Computed values

Q: What does PET-OMAD-S+D3(BJ) (machine-learned potential) give for Cd2Zn2S3Se [Pm, No. 6]?
A: The unit cell volume is 175.7 Å³ and the number of formula units Z is 1.

Task: estimate the r²SCAN result for Ca3Ni4B4N3 [I4/mmm, No. 139].
Answer: unit cell volume (Z = 2) 311.4 Å³

Task: estimate the r2SCAN+rVV10 result for AgTiPS5 [P-1, No. 2].
Answer: unit cell volume (Z = 4) 721.0 Å³ and volume per atom 22.53 Å³

Task: estimate the HSE result for Ru3ZnSi2 [P4/mmm].
Answer: unit cell volume (Z = 1) 75.61 Å³

Q: What does GGA-PBEsol give for Pt2Au [Fmmm, No. 69]?
A: The unit cell volume (Z = 4) is 188.0 Å³.

Task: estimate the r2SCAN+U result for Ba2NiPdO5 [P4/nmm].
Answer: unit cell volume 261.4 Å³ and number of atoms in the cell 18

Q: What does r2SCAN+rVV10 give for ZnGe2B12 [Pnma, No. 62]?
A: The unit cell volume (Z = 4) is 571.8 Å³ and the volume per atom is 9.530 Å³.

Q: What does r²SCAN give for Ru2CuNi [P3m1, No. 156]?
A: The unit cell volume (4 atoms) is 50.08 Å³.